SrCo₃C₄O₁₂ (R3) by r²SCAN+U → bulk elastic modulus 113 GPa
cubic dysprosium oxide, point defect F_O by HSE06 (remark: further charges may be stable) → spectral width of the emission at room temperature (h⁺ capture, initial q = 0) 0.66 eV
In₂TeSe₄ (I4/m) by r²SCAN+rVV10 → zz component of the Se electric-field-gradient tensor in its principal axis system -8.89 ×10²¹ V/m², selenium electric field gradient (EFG) asymmetry parameter 0.04
Cs2SiH6 (P-3m1), (11-20) surface, 11.5 Å film by HISS+SOC → surface ionization energy 4.7 eV
Zn₃Pd₂Ba₃ (Cmcm) by r²SCAN → L* value 79, CIE 1976 a* coordinate -1, b* 4, CIELAB chroma C* 4
Ti2V11 (R-3m) by r²SCAN → Weiss temperature θ_W 292 K
CuMg14AlO16 (Pmmm) by HSE06 → calculated E_g 2.6 eV
Tl2Ag2GeTe4 (Fmm2) by r²SCAN+rVV10 → electron effective mass m_e* along the a direction 0.21 m₀, electron effective mass along the c axis 0.21 m₀, m_e*[010] 0.23 m₀